Li2SrCoO4 (space group I-42m) / r²SCAN + spin-orbit coupling / spin part of the magnetisation 0.62 T
Mg2Pt8As (space group P4/mmm) / r2SCAN meta-GGA / CIE L* 85 / CIE a* 1 / b* value 1 / colour coordinate C* (CIELAB) 2